Computed values

[r2SCAN meta-GGA] VNiB (Cmcm): conventional cell volume (Z = 4) = 113.6 Å³